Calculated properties

We ran r2SCAN meta-GGA on strontium cobalt iron nitride (Sr4CoFeN4) in C2/m, monoclinic and found that its volume of the unit cell (80 atoms) is 1574 Å³ and its volume per atom is 19.68 Å³.

We ran PET-OMat-S (machine-learned potential) on intermetallic Y2Sc2Ag7Hg in P1, triclinic and found that its volume of the unit cell (Z = 1) is 247.9 Å³.